Computed values

r²SCAN run on monoclinic VNb5N10 [Cm] finished: conventional cell volume (Z = 2) = 400.6 Å³, volume per atom = 12.52 Å³
GGA-PBE run on tetragonal NbTe4 [P4/mcc] finished: conventional cell volume (10 atoms) = 303.8 Å³
GGA-PBEsol run on cubic Ni12Co8Mg3B6 [Fm-3m] finished: conventional cell volume (116 atoms) = 1139 Å³, volume per atom = 9.820 Å³
r²SCAN run on hexagonal NbZrN2 [P-6] finished: conventional cell volume = 147.3 Å³, number of atoms in the cell = 12